Computed values

ZnNiF4 (space group Cmmm, orthorhombic) by r2SCAN+U and HSE06 -> high-frequency relative permittivity 2.37, ionic dielectric constant 3.55, index of refraction (n) 1.54, birefringence 0.039, normal-incidence reflectance below the band gap 0.045, optical polarizability 5.09 Å³ per formula unit
BaAg2SiSe2S2 (space group C2, monoclinic) by HSE06 -> high-frequency relative permittivity 5.84, index of refraction (n) 2.42, birefringence 0.175, normal-incidence reflectance below the band gap 0.172, optical polarizability 28.5 Å³ per formula unit
Cu(BF4)F (space group P-1, triclinic) by HSE06, on the structure from r2SCAN+U+rVV10 -> high-frequency relative permittivity 2.01
TaNiGa (space group F-43m) by r²SCAN -> high-frequency relative permittivity 24.2, ionic dielectric constant 6.43, index of refraction (n) 4.92, birefringence 0.000, normal-incidence reflectance below the band gap 0.439, optical polarizability 9.78 Å³ per formula unit
MgBeTe2 (space group I-42d, tetragonal) by HSE06 -> high-frequency relative permittivity 5.94, index of refraction (n) 2.44, birefringence 0.016, normal-incidence reflectance below the band gap 0.175, optical polarizability 16.3 Å³ per formula unit